Simulation summary

Within r2SCAN with spin–orbit coupling, V$_2$FeCo$_9$ [P4/mmm, no. 123] is found to have an orbital moments (spins along c, V) of -0.017 μB and an orbital moments (spins along a, V) of -0.018 μB.

Within r2SCAN with spin–orbit coupling, WCr$_2$B$_4$ [Immm, no. 71] is found to have an orbital moments (spins along b, W) of -0.007 μB and an orbital moments (spins along b, Cr) of 0.021 μB.

Na3Tl3VCl8 [R-3m] was studied in r2SCAN with spin–orbit coupling, where its orbital moments (spins along c, V) equals -0.027 μB and its orbital moments (spins along a, V) equals -0.029 μB.

TiVCu$_4$In$_2$ [P4/mmm, no. 123] was studied in r2SCAN with spin–orbit coupling, where its orbital moments (spins along a, V) equals -0.035 μB and its orbital moments (spins along c, V) equals -0.036 μB.

Within r2SCAN with spin–orbit coupling, Nb$_2$Fe$_3$Ni [P6$_3$/mmc, no. 194] is found to have an orbital moments (spins along c, Nb) of -0.011 μB and an orbital moments (spins along a, Nb) of -0.007 μB.

LaCrC [P4/nmm] was studied in r2SCAN with spin–orbit coupling, where its orbital moments (spins along c, Cr) equals -0.010 μB and its orbital moments (spins along a, Cr) equals -0.013 μB.